Within PBEsol, Sn3Ge5 [P-43m] is found to have a cell volume of 217.2 Å³ and a number of formula units Z of 1. Within HSE06, Al2NiIr2MnHf2 [P-4m2, #115] is found to have a cell volume of 118.0 Å³, a number of formula units Z of 1 and a volume per atom of 14.75 Å³. Within r²SCAN, Pt3Zr3Th2 [Cmcm, #63] is found to have a cell volume (Z = 4) of 721.9 Å³ and a volume per atom of 22.56 Å³. Within r²SCAN+rVV10, CdLuNaTe3 [Cmcm, #63] is found to have a cell volume (Z = 4) of 736.6 Å³. TaCuO3 [R-3c, #167] was studied in r²SCAN, where its cell volume (hexagonal axes) equals 330.0 Å³ and its number of formula units Z equals 6. Within r²SCAN+U+rVV10, VAgNO5 [C2, #5] is found to have a cell volume (Z = 20) of 1936 Å³. Within LDA, GaBiO3 [Cm, #8] is found to have a cell volume of 127.4 Å³ and a number of formula units Z of 2. Within PBEsol, ZrTiW4Mo6 [C2/m] is found to have a cell volume of 379.2 Å³ and a number of atoms in the cell of 24. Within r²SCAN, Zn5MgS3Se3 [P3m1, #156] is found to have a cell volume (12 atoms) of 260.0 Å³ and a volume per atom of 21.66 Å³. Within PBEsol, MgY2InO [P4/mmm] is found to have a cell volume of 107.1 Å³, a number of atoms in the cell of 5 and a volume per atom of 21.43 Å³. In4YLi3 [Fmm2, #42] was studied in r²SCAN, where its cell volume equals 715.2 Å³ and its number of atoms in the cell equals 32. Within AM05, CsCl-type CdTm is found to have a cell volume of 48.20 Å³, a number of atoms in the cell of 2 and a volume per atom of 24.10 Å³. Within r²SCAN+rVV10, Sn2Y2BaSe [Pmmn, #59] is found to have a cell volume (12 atoms) of 357.5 Å³. BaSb2S4 [C2/m, #12] was studied in r²SCAN+rVV10, where its cell volume equals 365.4 Å³ and its number of formula units Z equals 2. Within MACE-MPA-0 (machine-learned potential), BaSbO2Cl [Cmcm] is found to have a cell volume (20 atoms) of 439.0 Å³. Within r²SCAN, AlB2P2As [I-4m2, #119] is found to have a cell volume of 181.1 Å³ and a number of atoms in the cell of 12.